Computed values

Compound, Space group, Theory, Remark, Result
NiCaSi3, Cmmm, r²SCAN, -, conventional cell volume (Z = 4) 333.4 Å³
YScIn2N4, Fmmm, vdW-DF, -, conventional cell volume 877.5 Å³; number of formula units Z 8; volume per atom 13.71 Å³
AlAg2Pd2, I4/mmm, PET-OMat-S (machine-learned potential), -, conventional cell volume (10 atoms) 159.5 Å³
Mg4CuGa, I422, r²SCAN, -, conventional cell volume (Z = 2) 226.4 Å³
TiO2, C2/m, r2SCAN+U, -, conventional cell volume (Z = 12) 424.4 Å³; volume per atom 11.79 Å³
AlGa2NP2, P3m1, GGA-PBEsol, -, conventional cell volume 103.3 Å³; number of atoms in the cell 6
ULi2O4, Pnma, r²SCAN, -, conventional cell volume 325.6 Å³; number of atoms in the cell 28
C6H5FN2, P-1, r2SCAN+D4, -, conventional cell volume (Z = 2) 282.7 Å³; volume per atom 10.10 Å³
BiLiNaCs, P-3m1, r2SCAN+rVV10, -, conventional cell volume 280.2 Å³; number of formula units Z 2; volume per atom 35.03 Å³
Sn5Ge3O8, Cm, DFT-LDA, -, conventional cell volume 494.9 Å³; number of formula units Z 2; volume per atom 15.46 Å³
Sb4SeTe5, Imm2, GGA-PBEsol, -, conventional cell volume 593.5 Å³; number of formula units Z 2
Nb2NiO6, Cmmm, GGA-PBEsol, not the ground state, conventional cell volume (36 atoms) 399.3 Å³
Ta2VN3, P-6, optB88-vdW, -, conventional cell volume 64.76 Å³; number of formula units Z 1
cubic Al3Ti, -, GGA-PBEsol, -, conventional cell volume 61.72 Å³; number of atoms in the cell 4
InTaFe2, Fm-3m, r²SCAN, -, conventional cell volume (Z = 4) 240.2 Å³; volume per atom 15.01 Å³
AlIn2Cu3O6, C2/m, GGA-PBE, -, conventional cell volume (24 atoms) 306.3 Å³; volume per atom 12.76 Å³
BAl3SbAs3, P3m1, DFT-LDA, -, conventional cell volume 171.7 Å³; number of formula units Z 1
ZnSn2MgTe4, P2/m, BEEF-vdW, -, conventional cell volume 240.8 Å³; number of atoms in the cell 8
hexagonal WSi2, P6222, GGA-PBE, -, conventional cell volume 122.6 Å³; number of atoms in the cell 9
quartz (SiO2), P3221, DFT-LDA, -, conventional cell volume 102.7 Å³; number of atoms in the cell 9
Mo5Ta3, Im-3m, optB88-vdW, -, conventional cell volume (Z = 2) 264.5 Å³
ZnMgTe2, P-4m2, r2SCAN+rVV10, -, conventional cell volume 122.8 Å³; number of atoms in the cell 4
CdCa2AsSb, Cmc21, PET-OMat-S (machine-learned potential), -, conventional cell volume (20 atoms) 567.2 Å³
VCdO3, Pnma, r²SCAN, -, conventional cell volume 268.4 Å³; number of atoms in the cell 20